{"formula": "Cs2AuBi", "sg": "Cmcm", "case": "Sb substituting for Bi, 1 in 8", "xc": "DFT-r2SCAN", "lattice parameter a [Å]": 11.87, "b-axis length [Å]": 8.023, "c-axis length [Å]": 7.467, "average distance from the dopant site to its 2 nearest neighbors [Å]": 2.658, "relative change in volume per atom [%]": -0.602}
{"formula": "tetragonal ErBi2O4Cl", "sg": "#123", "xc": "DFT-r2SCAN", "ΔEf [eV/atom]": -2.3}
{"formula": "tetragonal Ti6Nb4CoPd", "sg": "#139", "xc": "DFT-PBEsol", "cell volume per atom [A^3/atom]": 16}
{"formula": "monoclinic CdUBr6", "sg": "#12", "xc": "r2SCAN+rVV10", "EFG Vzz (Cd) [×10²¹ V/m²]": -2.18, "EFG asymmetry parameter η at the Cd site": 0.39}
{"formula": "monoclinic BaPtAs2", "sg": "#8", "xc": "r2SCAN+rVV10", "EFG Vzz (Ba) [×10²¹ V/m²]": 13.5, "EFG asymmetry parameter η at the Ba site": 0.44, "Ba quadrupolar coupling magnitude [MHz]": 77.1, "highest nuclear quadrupole resonance frequency of barium [MHz]": 39.8}
{"formula": "triclinic C9H14O3", "sg": "#2", "xc": "r2SCAN+rVV10", "H–O nearest-neighbor distance [Å]": 0.98, "C–H nearest-neighbor distance [Å]": 1.08, "C–O nearest-neighbor distance [Å]": 1.37}
{"formula": "LiSr2(CN2)Br3", "sg": "Fd-3m", "case": "Tm on Sr's site", "xc": "r2SCAN with HSE06 band edges", "remark": "further charges may be stable", "number of unpaired electrons outside 4f shells in charge state +1": 0.00, "number of unpaired electrons outside 4f shells in charge state 0": 1}
{"formula": "SrMgNi4", "sg": "F-43m", "xc": "r2SCAN + SOC", "μ_orb of Ni (spins ∥ a) [Bohr magnetons]": 0.039}